First-principles data

La migration by the interstitial mechanism in G-La2Si2O7 (space group P21/c) (charge: 3, path: the easiest) was studied in r²SCAN on a learned potential's paths, where its diffusion barrier equals 2.00 eV.

Within r²SCAN on a learned potential's paths, oxygen diffusion via vacancies in Ti₃HfBa₄O₁₂ (space group I4mm, no. 107) (ion charge: -2, path: the easiest) is found to have a diffusion barrier of 0.61 eV.

Within HSE, Al migration by the interstitial mechanism in GaP (space group F-43m) (zinc-blende, charge +1) is found to have an E_mig for 3D diffusion of 1.32 eV.

Within r²SCAN on a learned potential's paths, fluorine diffusion via vacancies in lanthanum fluoride (space group P3̄c1, no. 165) (ion charge: -1, path: the easiest) is found to have a diffusion barrier of 0.11 eV.